Crystal & Symmetry & Method & Photomask dense-line image contrast [%] & Mask ΔBF between two pitches [nm] \\
\hline
ReGaGe & P4/nmm, no. 129 & Meep, on r²SCAN+rVV10 with the gap of HSE06 & 93.9 & 5.2 \\
Au6Cd8Al & R-3 & Meep, on r²SCAN & 95.7 & 16.4 \\